Calculated properties

* K2SbAs3Te2 (P1, no. 1): r2SCAN+rVV10 total spin moment 0.00 μB/formula unit
* Sr2Pd5As3 (Ibam, no. 72): r2SCAN total magnetic moment 0.00 μB per formula unit
* CeB6 (Pm-3m): r2SCAN (remark: other calculations of this phase find no net moment) total spin moment per formula unit 0.96 μB
* LiCa4Ga6Al6 (Im-3m, no. 229): r2SCAN total magnetic moment per formula unit 0.00 μB